## Zr2Pd4Pt3 (space group C2/m)
r2SCAN results
E_above_hull: 86 meV atom⁻¹
cohesive energy per atom: 5.79 eV/atom
D(E_F): 0.51 per eV per atom
bare electronic specific heat coefficient γ: 10.89 mJ/(mol K²)
mass density: 13.63 g/cm3
formation energy per atom including spin-orbit coupling: -0.792 eV/atom

## BaTb2NiO5 (space group Immm)
r2SCAN+U results
vibrational entropy S_vib at T = 50 K: 19.8 J/(mol K)
vibrational entropy S_vib at T = 100 K: 66.6 J/(mol K)
vibrational entropy S_vib at T = 200 K: 156.6 J/(mol K)
vibrational entropy S_vib at T = 298 K: 226.8 J/(mol K)
vibrational entropy S_vib at T = 600 K: 369.0 J/(mol K)
vibrational entropy S_vib at T = 1000 K: 479.7 J/(mol K)